Calculated properties

triclinic ZnScTlSSe₃ (P1, No. 1) was studied in PBEsol (remark: doubtful), where its mean high-frequency relative permittivity equals 8.831 and its static refractive index n(0) averaged over directions equals 2.972.